Calculated properties

GGA-PBE predicts that Ba3Zr2S7 (I4/mmm) (-1.6% biaxial strain in the (001) plane) has a harmonic average of the effective mass of holes over crystal directions of 0.842 mₑ, an E(ε) − E(0) of 6.059 meV/atom and a direction-averaged in-plane stress σ_ip (positive for tension) of -2.329 GPa.

GGA-PBEsol predicts that AlInSc2N4 (No. 166) has a harmonic average of the effective mass of holes over crystal directions of 0.703 mₑ.

revPBE+D3 predicts that zinc-blende AlP (+0.5% isotropic strain within the (001) plane) has a harmonic average of the effective mass of holes over crystal directions of 0.344 mₑ, an E(ε) − E(0) of 0.420 meV/atom and a direction-averaged in-plane stress σ_ip (positive for tension) of 0.625 GPa.

revPBE gives TiSiC2 (No. 115) a harmonic average of the effective mass of holes over crystal directions of 1.227 mₑ.

r²SCAN gives ordered Al0.5Ga0.5N (No. 166) (remark: doubtful) a harmonic average of the effective mass of holes over crystal directions of 0.829 mₑ.

GGA-PBEsol gives Cd3S3O10 (P21) (remark: doubtful) a harmonic average of the effective mass of holes over crystal directions of 4.481 mₑ.

DFT-LDA gives InI (Cmcm) (at 1 GPa) a harmonic average of the effective mass of holes over crystal directions of 0.131 mₑ.

GGA-PBEsol gives B2SbP (P-4m2) a harmonic average of the effective mass of holes over crystal directions of 0.238 mₑ, a highest phonon frequency at q = 0 for the cell used in the calculation of 723.4 1/cm and a ΔH_mix relative to BP (F-43m) and BSb (F-43m) of 134.4 meV/atom.

As measured, GaP (F-43m) has a hole mass of 0.6 m_e (cubic). GGA-PBE gives zinc-blende GaP a harmonic average of the effective mass of holes over crystal directions of 0.197 mₑ.

DFT-LDA predicts that Sn2CaSrO6 (No. 44) (remark: doubtful) has a harmonic average of the effective mass of holes over crystal directions of 1.944 mₑ.

non-SCC DFTB (tight binding) predicts that BN (No. 216) (+2% isotropic strain within the (001) plane) has a harmonic average of the effective mass of holes over crystal directions of 0.640 mₑ, an E(ε) − E(0) of 10.45 meV/atom and a direction-averaged in-plane stress σ_ip (positive for tension) of 12.63 GPa.

GGA-PBEsol predicts that ordered In0.5Al0.5P (No. 156) (-1.5% isotropic strain within the (0001) plane) has a harmonic average of the effective mass of holes over crystal directions of 0.295 mₑ, an arithmetic mean of the Voigt and Reuss shear moduli of 37.14 GPa, an isotropic Young's modulus in the Voigt–Reuss–Hill (VRH) scheme of 96.92 GPa, a C11 of 136.8 GPa and a C12 of 61.28 GPa.